DFT results

Formula, Space group, System, Theory, Remark, Surface energy γ [J/m^2]
vanadium oxide V3O4, P2/c, (100) surface plane, r²SCAN, may be polar, 1.55
CrPtNi3, C2/m, "(010) surface, 3.6 Å film", HSE06, doubtful: it includes the strain energy of another functional's geometry, 2.31
ordered Cd0.25Zn0.75Te(310) slab, P-43m, -, r²SCAN, perhaps lowered by a distortion, 0.39
LaCuTeSe(01-12) slab, P3m1, -, r2SCAN+rVV10, -, 0.50
barium strontium bismuth fluoride Ba6SrBi3F8, P4mm, (105) surface plane, r2SCAN+rVV10, -, 0.55
tetragonal Mo2B, I4/mcm, (103) surface, r²SCAN, -, 3.23
copper aluminum sulfide Cu4AlS5, I-4, (120) surface plane, r²SCAN, -, 0.60
Ti5MnIr6 intermetallic, P2/m, "(001) surface plane, 19.8 Å thick", PBEsol, not the ground state, 2.19